Calculations on WSSe monolayer (S side down) in contact with WSi<sub>2</sub>(110) with r2SCAN+rVV10 yield a W<sub>ad</sub> (unrelaxed) of 0.899 J/m2, an interfacial separation d<sub>int</sub> of 2.638 Å, a WF of the contact of 4.304 eV and a sheet-induced vacuum level shift of -0.546 eV.
Calculations on DyVO4 (I41/a) (at 600 K) with r²SCAN yield a frequency at which the normalised accumulated lattice thermal conductivity reaches 50% of 65 cm-1 and a frequency at which the normalised accumulated lattice thermal conductivity reaches 90% of 292 cm-1.
Calculations on Ag3Sc(AsO4)2 (C2/m) with r²SCAN (remark: has imaginary modes) yield an electronic part of the relative permittivity (ε<sub>el</sub>) of 4.08, a refractive index (RI) of 2.02, a n<sub>max</sub> − n<sub>min</sub> of 0.046, a below-gap reflectance of 0.114, an electronic polarizability volume of 22.6 Å³ per formula unit and a highest infrared-active longitudinal optical mode frequency of 889 cm-1.
Calculations on LaIrAs (I4<sub>1</sub>md, #109) with r²SCAN yield a CIELAB lightness L* of 75, an a* of -2, a CIELAB b* of 5 and a chroma C* of 5.
With r²SCAN, we obtain for CaIr<sub>4</sub>Ge<sub>2</sub> (P4<sub>2</sub>/mnm, #136) an unsigned quadrupole coupling constant (QCC) of Ge of 33.1 MHz and a position of the highest-frequency peak in the germanium NQR spectrum of 5.50 MHz.
Calculations on MgZr<sub>2</sub>In (Cmmm, #65) with HSE yield a DOS near E<sub>F</sub> (about ±0.4 eV) of 0.665 states/eV per atom.
Calculations on La2Pt4ZnGe3 (P-4m2) with r²SCAN yield a 5d orbital population per La atom (occupied states) of 2.2, an E<sub>F</sub>-referenced center of mass of the occupied La 5d partial DOS of -2.81 eV, a 4f orbital population per La atom (occupied states) of 0.2, an E<sub>F</sub>-referenced center of mass of the occupied La 4f partial DOS of -2.20 eV, a 5d orbital population per Pt atom (occupied states) of 9.0 and an E<sub>F</sub>-referenced center of mass of the occupied Pt 5d partial DOS of -3.74 eV.
With r2SCAN+rVV10, we obtain for CsLiPbBr4 (P21/m) an E_above_hull of 31 meV/atom, a cohesive energy (E<sub>coh</sub>) of 3.16 eV per atom, a mass density of 4.83 g/cc and an energy of formation including the spin-orbit interaction of -1.487 eV per atom.
With r²SCAN, we obtain for PdPt<sub>4</sub>B (C2/c, #15) a mean net atomic charge of Pd from Bader analysis of 0.13 e, a mean net atomic charge of Pt from Bader analysis of -0.18 e and a mean net atomic charge of B from Bader analysis of 0.58 e.
With r²SCAN, we obtain for YRh<sub>2</sub>B<sub>2</sub> (I4/mmm, #139) a reflectance at a wavelength of 450 nm of 43 %, a reflectance at a wavelength of 550 nm of 45 %, a reflectance at a wavelength of 633 nm of 48 % and a reflectance at a wavelength of 650 nm of 49 %.
With HSE, we obtain for Cs2Rb2Na4Se3S (I4mm) an average volume per atom of 32 Å³/atom.
Calculations on YBi(BO<sub>3</sub>)<sub>2</sub> (R-3, #148) with r²SCAN yield a V<sub>zz</sub>(B) of 3.13 ×10²¹ V/m², an EFG asymmetry parameter η at the B site of 0.00, an unsigned quadrupole coupling constant (QCC) of B of 3.07 MHz, a position of the highest-frequency peak in the boron NQR spectrum of 1.53 MHz, a V<sub>zz</sub>(O) of -5.84 ×10²¹ V/m² and an EFG asymmetry parameter η at the O site of 0.77.